First-principles data

| compound | space group | theory | result |
|---|---|---|---|
| tetragonal Ba₂CrMoO₆ | I4/mmm | r2SCAN+U | volume of the unit cell (Z = 2) 257.8 Å³ |
| hexagonal YZrCu₂Ge₂ | P6̄m2 | r2SCAN+SOC | volume of the unit cell (6 atoms) 106.9 Å³ |